Calculated properties

BePb2F6 (space group P-3m1) | HSE06 | unit cell volume: 111.9 Å³ | number of atoms in the cell: 9 | volume per atom: 12.43 Å³
RbMgInP2 (space group P-4m2) | PET-MAD-S 1.6 (machine-learned potential) | cell volume: 153.6 Å³ | number of formula units Z: 1 | volume per atom: 30.72 Å³
NiFe3P4 (space group Pm) | GGA-PBEsol | cell volume V: 89.26 Å³ | number of formula units Z: 1
FeSi-type OsSi (space group P213) | rVV10 | unit cell volume (Z = 4): 112.7 Å³